Computed values

Task: estimate the DFT (PBE) result for Zr2CH (Fd-3m).
Answer: total magnetic moment per atom 0.00 μ_B/atom

Task: estimate the hybrid DFT (HSE06) result for CaHgB4O8 (P-1).
Answer: total magnetic moment per atom 0.00 μ_B/atom

Task: estimate the DFT (PBE) result for NbTcSb (F-43m).
Answer: total magnetic moment per atom 0.00 μ_B/atom

Task: estimate the DFT (r2SCAN) result for Cs3In4Ga4Sn (I-4m2).
Answer: total magnetic moment per atom 0.00 μ_B/atom

Task: estimate the DFT (r2SCAN) result for CsTlO2 (C2/c).
Answer: total magnetic moment per atom 0.00 μ_B/atom

Q: What does DFT (r2SCAN) give for Pr2MgPtO6 (P2_1/c) (remark: 4f moments left out)?
A: The total magnetic moment per atom is 0.00 μ_B/atom.

Task: estimate the DFT (r2SCAN) result for K3Na3TcAs3O (P63mc).
Answer: total magnetic moment per atom 0.18 μ_B/atom

Task: estimate the r2SCANh result for Ag5Cu3S4 (P2/m).
Answer: total magnetic moment per atom 0.00 μ_B/atom